Simulation summary

crystal	space group	system	method	E_vac − E_F [eV]
yttrium indium oxide Y4In2O	I4/mmm	(103) facet, terminated by In over 3 Y	r2SCAN	3.74
LaRhPdSbAs	P4/nmm	(100) surface, 8.9 Å film	TASK	3.74
intermetallic Sr2Pt2Sn(010) surface	C2/c	8.9 Å film	HSE06	3.16
silver phosphide AgP2	P2_1/c	(10-1) facet, terminated by Ag over P	r2SCAN	4.87
platinum vanadium telluride PtV2Te6	-	free-standing 2D crystal	r2SCAN	5.12
Sc5SiSe4	I4/m	(310) surface	r2SCAN	3.18
PtY6Se2S3(001) surface	C2/m	terminated by a half layer of S over Y and Se	r2SCAN	3.62
La2Pd4InSn3	P-4m2	(001) surface, ending in La over Sn	r2SCAN	2.13
thorium aluminum germanide Th4AlGe	I422	(112) facet	r2SCAN+rVV10	3.21
intermetallic Mg2TiAu3(110) surface	P4/mmm	8.9 Å film	PBEsol	4.11
sodium palladium silicide NaPd5Si2	Immm	(011) facet	r2SCAN	3.35
cesium technetium bromide Cs2TcBr6	Fm-3m	(111) facet, 12.1 Å film	LDA	5.23